Ba₂MgZn₃Ga₄ [P-4m2] by DFT-r2SCAN => Ba 5d partial density of states at the Fermi level per eV per Ba atom 0.58, Zn 3d partial density of states at the Fermi level per eV per Zn atom 0.014, Ga 4s partial density of states at the Fermi level per eV per Ga atom 0.042, Ga 4p partial density of states at the Fermi level per eV per Ga atom 0.62
TiNbO4 [I-4m2], +1% uniaxial strain along [001] by DFT-PBEsol (remark: without LO-TO splitting) => top zone-centre optical mode 608 cm^-1
BaSn2O2(OH)2 [P21/m], holes by r2SCAN + SOC => peak thermoelectric power factor per relaxation time at 300 K 7.2 ×10¹⁰ W/(m K² s), peak thermoelectric power factor per relaxation time at 600 K 14 ×10¹⁰ W/(m K² s), peak thermoelectric power factor per relaxation time at 900 K 19 ×10¹⁰ W/(m K² s)
ordered Cs₀.₅Rb₀.₅C [Pnma] by DFT-r2SCAN => modulus of rigidity 6.7 GPa, E 17.8 GPa, transverse contraction ratio 0.33, density 3.42 g/cm3, bulk modulus under hydrostatic loading 17.5 GPa, Ranganathan–Ostoja-Starzewski anisotropy index 0.14